## CoAs₂Te₂O₁₀ in P1̄, #2
r2SCAN+U results
energy above hull: 62 meV/atom
density: 6.15 g/cm³
formation energy with spin-orbit coupling: -1.255 eV/atom

## AlInO₃ in P6₃/mmc, #194, interstitial P atom (Pᵢ)
r2SCAN, against HSE06's band edges results
defect's donor level, below the conduction-band bottom: 0.90 eV
defect's deepest level, from the nearer band edge: 1.50 eV

## CuSbF₆(111) surface in Fm3̄m, #225, a half layer of Cu termination above 3 F
r2SCAN meta-GGA results
surface energy: 0.31 J/m²

## In5Sn in Cmmm
DFT (PBEsol) results
formation energy: 0.00 eV per atom

## CoHfSi in P4/nmm, #129, Cu dopant on a Co site (CuCo), 1-in-8 replacement
DFT-LDA results
remark: doubtful: it includes the strain energy of another functional's geometry
substitution energy: 1.04 eV

## telluronevskite (Bi₃TeSe₂)
HSE06 hybrid DFT results
magnetic moment: 0.00 μB per atom

## AgLiAl₂O₄ in P6̄m2, #187
SevenNet-l3i5 (machine-learned potential) results
remark: without LO-TO splitting
highest zone-center phonon: 907 cm⁻¹

## CdP₂(010) [Pna2₁]/Si₂N₂O(110) [Cmc2₁] heterojunction
r2SCAN+rVV10 with HSE06 band edges results
valence offset (film less substrate): 1.23 eV
conduction offset (film less substrate): -3.31 eV

## alpha-Li₂Te₂O₅
r2SCAN+rVV10 results
bulk modulus: 34 GPa

## GaLaSe₂ in Cm, #8
r2SCAN and r2SCAN+rVV10 results
highest polar longitudinal frequency: 241 cm-1

## InMnF₃ in Pm3̄m, #221
r2SCAN+U results
shear modulus: 26.3 GPa
Young's modulus: 70.6 GPa
Poisson ratio: 0.34
density: 4.94 g/cm³
hydrostatic bulk modulus: 73.5 GPa
universal anisotropy index: 0.26

## TiZrSnSe6 in P312
TM results
remark: doubtful: it includes the strain energy of another functional's geometry
formation energy: -0.94 eV per atom

## TiSi2 on Si(111), with segregated Se
r2SCAN meta-GGA results
interface energy: 1.16 J/m²

## BaCdIn in C2/m
DFT (PBEsol) results
formation energy: -0.44 eV per atom

## L10 IrTa
HSEsol results
elastic constant C13: 223.4 GPa
elastic constant C33: 560.9 GPa
elastic constant C44: 155.1 GPa
Poisson's ratio (Hill average): 0.325
longitudinal speed of sound in a polycrystal: 4.929 km/s
transverse speed of sound in a polycrystal: 2.510 km/s

## NbSr₃As₃O in Pnma, #62
r2SCAN with spin–orbit coupling results
valence spin splitting: 0.00 meV
valence spin splitting coefficient α: 0.00 eV Å
conduction spin splitting: 0.00 meV
conduction spin splitting coefficient α: 0.00 eV Å